CaCr2(P2O7)2 in P1; r2SCAN+U; 11 component of the elastic stiffness tensor in Voigt notation: 213 GPa; 12 component of the elastic stiffness tensor in Voigt notation: 24.2 GPa; 13 component of the elastic stiffness tensor in Voigt notation: 52.8 GPa; 22 component of the elastic stiffness tensor in Voigt notation: 229 GPa; 23 component of the elastic stiffness tensor in Voigt notation: 45.0 GPa; 33 component of the elastic stiffness tensor in Voigt notation: 164 GPa
PbGe3Se4 in Pm; r2SCAN+rVV10; energy above the hull (EAH): 45 meV/atom; cohesive energy Ec: 3.57 eV/atom; density ρ: 6.21 g cm⁻³; ΔEf with SOC: -0.281 eV/atom
EuB4O7 (europium(II) tetraborate) in Pmn21; DFT (r2SCAN); NN B–O separation: 1.42 Å; NN Eu–O separation: 2.54 Å
InZn2Ti3 in P4/mmm; DFT (r2SCAN); calculated Eg: 0.00 eV